Calculated properties

compound, space group, system, theory, remark, result
Bi5Ir2O12, C2/m, -, DFT-r2SCAN, -, magnetization M 0.0 μB per atom
Ti4CoBi2, I4/mcm, -, r²SCAN+rVV10, -, bulk modulus K 89 GPa
Fe9ZnGe2, I4/mmm, -, DFT-r2SCAN, -, ε2^inter(0.5 eV) 71; ε2^inter(0.75 eV) 36; ε2^inter(1 eV) 25; ε2^inter(1.25 eV) 20; ε2^inter(1.5 eV) 21; ε2^inter(2 eV) 18
"NaErS2(0001)/Ag2BaS2(10-11) heterojunction, fit 2", -, -, r²SCAN+rVV10 with HSE06 band edges, 4f levels left out, VBO (NaErS2 relative to Ag2BaS2) -0.506 eV; CBO (NaErS2 relative to Ag2BaS2) 0.646 eV
PrCoIrO6, P312, -, DFT-HSE06, 4f moments left out, highest Ir on-site moment magnitude within atom-centered spheres 1.18 μB; highest O on-site moment magnitude within atom-centered spheres 0.18 μB
(0001) La2MnIr3 surface, R-3m, "top layer half a plane of Mn, then La", DFT-r2SCAN, -, isotropic surface stress f (tensile positive) 3.5 N/m
CaV2O6, C2/m, at 300 K, DFT-r2SCAN, -, median vg of heat-carrying phonons along the direction of lowest κ 1.8 km/s; median lifetime of heat-carrying phonons along the direction of lowest thermal conductivity 2.7 ps
Si40N40O20 glass, -, "In-for-Si substitution, site-to-site average", DFT-HSE06, this method failed its lab check in oxides; a learned potential made the glass, acceptor level (0/-1) above Ev 0.78 eV; acceptor level (0/-1) below Ec 3.91 eV
PtAgZn6, P-6m2, -, DFT-r2SCAN, -, plasma frequency ωp 7.78 eV; r.m.s. Fermi speed 11.2 ×10⁵ m/s; product of resistivity and mean free path 9.47 ×10⁻¹⁶ Ω m²; lowest Drude plasma frequency 7.51 eV; plasma frequency along the direction where it is highest 8.29 eV; ρλ along the most favorable axis 8.13 ×10⁻¹⁶ Ω m²
LaAl0.75Y0.25O3/YGa0.5In0.5O3 on YGa0.5In0.5O3(001), -, -, a dielectric-dependent hybrid + spin-orbit coupling, this method failed a lab check: barrier for electrons, CBO (YGa0.5In0.5O3 relative to LaAl0.75Y0.25O3) -0.875 eV
Mn3Ni7, C2/m, -, MACE-MPA-0 (machine-learned potential), not the ground state, Voigt–Reuss–Hill shear modulus 86.77 GPa; polycrystalline Young's modulus (Hill) 222.3 GPa; ν_VRH 0.281; polycrystalline P-wave velocity 5.883 km/s; shear sound speed (polycrystalline) 3.248 km/s; θD from the mean sound velocity 475.7 K
Fe4Ni15Si, P4/mmm, -, DFT-r2SCAN, not an altermagnet, current spin polarization along the optimal direction 0.00 %; max. AM spin splitting 0.00 eV; average AM spin splitting 0.000 eV